1. Ba3MnSb2O9 (No. 15), (110) face, a half layer of Ba2Mn2 termination above O, from the bulk band edges: r2SCAN+U surface ionization energy 3.30 eV
2. CuZn2InSe4 (I-42m), (110) surface, ending in CuInSe2 over Se, from the bulk band edges: r²SCAN surface ionization energy 5.19 eV
3. C5H10ErNO8 (P21), (001) surface, ending in HO (out of CHO) over H, C (out of CHO) and H, from the bulk band edges: HSE06 (remark: 4f levels left out) surface ionization energy 7.81 eV
4. NaGdSe2 (No. 166), (0001) face, a half layer of Na termination above Se, from the bulk band edges: r2SCAN+rVV10 surface ionization energy 3.50 eV